Computed values

| compound | space group | method | result |
|---|---|---|---|
| CuBe3S4 | P-4m2 | r2SCAN+rVV10 | unit-cell volume 119.8 Å³; number of atoms in the cell 8; volume per atom 14.97 Å³ |
| Cd2HgS2Te | P3m1 | HSE06 | unit-cell volume (6 atoms) 172.0 Å³ |
| PbTiO4 | P2/c | r2SCAN+rVV10 | unit-cell volume 140.9 Å³; number of atoms in the cell 12; volume per atom 11.74 Å³ |
| Ba3Au4Ge2 | C2/m | r²SCAN | unit-cell volume (18 atoms) 511.2 Å³ |
| Ni6Zn2Al | P-62m | r²SCAN | unit-cell volume (Z = 1) 101.4 Å³ |
| SrCaPd2Zn | Imm2 | PBEsol | unit-cell volume (Z = 2) 219.5 Å³ |
| Y4IrIn | F-43m | PBEsol | unit-cell volume (96 atoms) 2467 Å³ |
| BaAuZn2Sn | I4mm | PET-MAD-S 1.6 (machine-learned potential) | unit-cell volume (10 atoms) 243.0 Å³ |